CuGaSe3Zn in Cm, antisite Cu on the Zn sublattice, at the defect's most favorable μ limit
functional: r²SCAN with HSE06 band edges
formation energy with Fermi level at valence band top (charge 0): 0.05 eV
formation energy with Fermi level at valence band top (charge -1): 0.45 eV

amorphous Zn-In-Sn-O (cation ratio Zn:In:Sn = 36:32:32)
functional: r²SCAN+rVV10
remark: a learned potential made the glass
density: 6.580 g/cm³
Young's modulus: 113.854 GPa
mean coordination of the cations: 5.324
mean bond length: 2.084 Å
formation energy: -1.718 eV/atom

HfInZn2Zr in Amm2
functional: r2SCAN
bulk modulus: 114 GPa

Hf8Li3MgN16Zr4 in Fmm2
functional: r2SCAN
bulk modulus: 226 GPa